Simulation summary

[r2SCAN] Ca₂Pd₃ZnGe₄ [P4̄m2]: Ca 3d PDOS at E_F (states/eV/Ca atom) = 0.32, Pd 4d PDOS at E_F (states/eV/Pd atom) = 0.28, Zn 3d PDOS at E_F (states/eV/Zn atom) = 0.018, Ge 4s PDOS at E_F (states/eV/Ge atom) = 0.068, Ge 4p PDOS at E_F (states/eV/Ge atom) = 0.50
[PET-OMat-S (machine-learned potential)] MgHfZrPd [P4mm]: mean atomic volume = 20 Å³ per atom
[HSE06] CsNaOsO₄ [I4̄], +2% axial strain along [001] at fixed cross-section: computed minimum direct band gap = 2.460 eV, strain energy E_s = 0.714 meV/atom, uniaxial stress (+ tensile, − compressive) = 0.474 GPa
[r2SCAN+rVV10] amorphous Ge28As10Si10Se52 (remark: a learned potential made the glass; this method failed its lab check; its conductivities tend to be low): thermal conductivity (Allen-Feldman, 100 K) = 0.142 W/m-K, thermal conductivity (Allen-Feldman, 150 K) = 0.152 W/m-K, thermal conductivity (Allen-Feldman, 200 K) = 0.156 W/m-K, thermal conductivity (Allen-Feldman, 250 K) = 0.158 W/m-K, thermal conductivity (Allen-Feldman, 400 K) = 0.161 W/m-K, thermal conductivity (Allen-Feldman, 500 K) = 0.162 W/m-K